DFT results

r2SCAN meta-GGA run on AmMn2Eu3O8 (#38), 151Eu nuclear gamma resonance (NGR) spectrum finished: mean isomer shift δ with respect to EuF3 = -7.1 mm/s
r2SCAN meta-GGA run on Al7ZnEu2 (#99), 151Eu nuclear gamma resonance (NGR) spectrum finished: mean isomer shift δ with respect to EuF3 = -9.3 mm/s
r²SCAN+rVV10 run on EuGeS3 (#2), 151Eu nuclear gamma resonance (NGR) spectrum finished: mean isomer shift δ with respect to EuF3 = -12.3 mm/s